Computed values

We ran HSE on an YBiO₄(110) slab in C2/c, no. 15 (top layer O, then Y, from the bulk band edges) and found that its surface IP is 6.56 eV.

When SbTe₂ in P3̄m1, no. 164 is calculated with r2SCAN+rVV10, the Te 5p-band center vs. EF (occupied states) is -2.39 eV.

When MnAl₁₂ in Im3̄, no. 204 is calculated with r²SCAN, the Mn-projected mean phonon frequency is 218 cm^-1 and the Al-projected mean phonon frequency is 243 cm^-1.

We ran DFT-LDA on Zn₅AgSi in P4/mmm, no. 123 and found that its density of states within about 0.2 eV of the Fermi energy is 0.239 states/eV per atom.

When Pt₂Ag₃Zn₄ in C2/m, no. 12 is calculated with r²SCAN, the unscreened Drude plasma frequency ħω_p is 6.88 eV, the lowest principal unscreened plasma frequency is 5.76 eV, the quasi-static Q_LSPR (−ε1/ε2) at 633 nm is 1.8, the solar absorptance αs (opaque) is 24 %, the visible transmittance T_vis at a film thickness of 10 nm is 42 % and the spectral width of the hyperbolic regime is 0.00 eV.

We ran GGA-PBEsol on Ge2SnS3 in P-3m1 and found that its V/N is 20.5 Å^3/atom.

We ran r²SCAN on Tm₂Cr₂C₃ in C2/m, no. 12 and found that its elastic constant C46 is 18.7 GPa.

When Nb₄SnB₃ in P6₃/mmc, no. 194 is calculated with r²SCAN, the partial DOS of Nb 4d states at EF per eV and Nb atom is 0.37, the partial DOS of Sn 5s states at EF per eV and Sn atom is 0.006, the partial DOS of Sn 5p states at EF per eV and Sn atom is 0.087 and the partial DOS of B 2p states at EF per eV and B atom is 0.058.

When amorphous silicon aluminum oxynitride (Al/(Si+Al) = 0.2, N/(N+O) = 0.73) is calculated with r²SCAN (remark: a learned potential made the glass), the DC dielectric constant is 7.835.

We ran r²SCAN on Na₃BiO₃ in I4̄3m, no. 217 and found that its max. longitudinal piezo coefficient e is 0.02 C/m², its longitudinal d_max is 0.3 pC/N, its largest shear piezoelectric strain coefficient is 0.6 pC/N, its magnitude of the hydrostatic piezoelectric coefficient dh is 0.0 pC/N, its maximum longitudinal piezoelectric voltage coefficient is 5.4 mV m/N and its maximum piezoelectric coupling k² for the thickness mode is 0.0 %.

We ran r2SCAN with HSE06 band edges on Al on Zn's site in Ag2ZnIn2S5 in Cm (in the growth that favours it most) and found that its E_form (EF at midgap) is 0.16 eV.

When Mg₂Be₂ZnTe₅ in R3m, no. 160 (under 2 GPa pressure) is calculated with MACE-MPA-0 (machine-learned potential), the V/N is 22.0 Å^3/atom.